Q: What does r2SCAN meta-GGA give for triclinic Pt(PO4)(OH) (P-1)?
A: The Pt 5d electron count per atom (filled states) is 7.6, the Pt 5d-band center vs. VBM (occupied states) is -3.77 eV, the H 1s electron count per atom (filled states) is 0.3, the H 1s-band center vs. VBM (occupied states) is -7.22 eV, the P 3p electron count per atom (filled states) is 1.0 and the P 3p-band center vs. VBM (occupied states) is -5.99 eV.

Q: What does r2SCAN with spin–orbit coupling give for Ta2MoFe (P4/mmm)?
A: The magnetocrystalline anisotropy K is 4.36 MJ/m³ and the magnetic anisotropy ΔE is 1.7 meV per magnetic atom.

Q: What does r2SCAN meta-GGA give for tetragonal Ti3Mn2Fe (P4/mmm) ((001) in-plane biaxial strain of -1.5%) (remark: doubtful; without LO-TO splitting)?
A: The ω_max(Γ) is 317 cm⁻¹.

Q: What does r2SCAN meta-GGA give for orthorhombic CeGa (Cmcm)?
A: The bulk resistivity times mean free path along the axis where the product is largest is 33.1 ×10⁻¹⁶ Ω m² and the transport spin polarization Pt is -1 %.

Task: estimate the r2SCAN meta-GGA result for ZrTi2Si (Cmcm).
Answer: partial DOS of Zr 4d states at EF per eV and Zr atom 0.76, partial DOS of Ti 3d states at EF per eV and Ti atom 1.28 and partial DOS of Si 3p states at EF per eV and Si atom 0.12

Task: estimate the r2SCAN with HSE06 band edges result for interstitial V in GaVO4 (C2/m) (remark: further charges may be stable).
Answer: (0/1-) defect level above the top of the valence band 3.06 eV and (0/1-) defect level below the bottom of the conduction band 0.65 eV

Task: estimate the r2SCAN meta-GGA result for Na2ZnSi2O6 (C2/c).
Answer: Pugh's ductility index (B/G) 2.27, longitudinal wave velocity 6.34 km/s, vt 3.34 km/s, average sound velocity 3.73 km/s, ΘD 471 K and minimum lattice thermal conductivity 1.3 W/mK

Q: What does r2SCAN meta-GGA give for hexagonal plutonium disilicide (P6/mmm)?
A: The partial DOS of Pu 6d states at EF per eV and Pu atom is 0.19, the partial DOS of Pu 5f states at EF per eV and Pu atom is 0.85 and the partial DOS of Si 3p states at EF per eV and Si atom is 0.087.

Q: What does r2SCAN meta-GGA give for orthorhombic BaAg4Ge2 (Cmmm)?
A: The average QTAIM atomic volume of Ba is 25.8 Å³, the average QTAIM atomic volume of Ag is 20.2 Å³ and the average QTAIM atomic volume of Ge is 22.0 Å³.

Task: estimate the r2SCAN with HSE06 band edges result for crystalline Ir3Mo on top of a-HfSiO4, interfacial oxygen 7 nm⁻² (remark: a learned potential made the glass; doubtful).
Answer: barrier height ΦBp 3.065 eV

Q: What does HSE06 hybrid DFT give for tetragonal Li2AgTaTe4 (P-42m)?
A: The calculated minimum direct band gap is 2.07 eV.

Task: estimate the DFT (PBEsol) result for rhombohedral Na3VH6 (R-3).
Answer: lowest zone-center optical phonon frequency (negative if imaginary) -68.61 cm⁻¹

Task: estimate the r2SCAN meta-GGA result for trigonal Li2Ni3Zn4 (P-3m1).
Answer: crystallographic density Dx 7.03 g/cc, energy relative to competing phases 40 meV/atom, E_coh per atom 2.74 eV/atom and total density of states (TDOS) at EF 0.43 per eV per atom

Q: What does DFT (PBEsol) give for monoclinic Rh4Pd6CdSi5 (Pm)?
A: The phonon contribution to the resistivity at T = 300 K along the best-conducting axis is 29.24 μΩ-cm, the resistivity anisotropy ρ_max/ρ_min is 2.16, the phonon contribution to the electrical resistivity at 77 K (Ziman formula) is 6.34 μΩ-cm, the temperature coefficient of resistivity (TCR) due to electron-phonon scattering at 300 K is 0.361 % per K, the electron momentum relaxation time at 300 K (Drude model) is 18.7 fs and the plasma frequency (PBEsol) is 2.69 eV.

Task: estimate the r2SCAN+rVV10 result for cubic Cs2LiAmBr6 (Fm-3m).
Answer: Am local moment 5.83 Bohr magnetons

Task: estimate the r2SCAN with spin–orbit coupling result for orthorhombic yttrium pentaphosphate (Pnma).
Answer: energy separation of the spin-split valence bands 0.00 meV, VB spin-splitting coefficient α 0.00 eV Å, spin-orbit-induced spin splitting in the conduction band 0.00 meV and k-linear conduction-band spin-splitting coefficient 0.00 eV Å

Task: estimate the r2SCAN+rVV10 result for orthorhombic Rb2CuI2Cl2 (Cmce).
Answer: energy above the hull (EAH) 0.0 meV/atom, E_coh per atom 3.00 eV/atom, crystallographic density Dx 4.05 g/cc and formation enthalpy with spin-orbit coupling -1.381 eV/atom

Q: What does r2SCAN+rVV10 give for the cubic LaPt2(111)/orthorhombic Te2SO7(110) interface (remark: this method failed a lab check: work of separation)?
A: The interfacial work of separation is 3.90 J m⁻².

Task: estimate the r2SCAN meta-GGA result for hexagonal LaNiPdGa (P-6m2).
Answer: mean atomic volume 19.5 A^3/atom

Task: estimate the r2SCAN+rVV10 result for C8H6BrIN2O3 (P-1).
Answer: effective hole mass along a direction tilted 12° from the normal to the b–c plane 3.5 mₑ, effective hole mass along a direction 25 degrees from the crystallographic b axis 4.7 mₑ and effective mass of holes at an angle of 3° to [011] 8.6 mₑ

Task: estimate the r2SCAN meta-GGA result for CrVO4-type thallium(III) phosphate.
Answer: electron effective mass 0.34 mₑ

Q: What does r2SCAN meta-GGA give for tetragonal Zr4NiBi2 (I4/mcm)?
A: The Fermi-level density of states is 0.84 per eV per atom.

Task: estimate the r2SCAN+rVV10 result for orthorhombic Sr2MnSb2(100) (Pnma) (top layer half a layer of Sb, then 2 Sb and Mn).
Answer: surface energy σ 1.06 J m⁻²

Q: What does r2SCAN meta-GGA give for hexagonal HfMoP(10-10) (P-62m)?
A: The WF is 3.89 eV.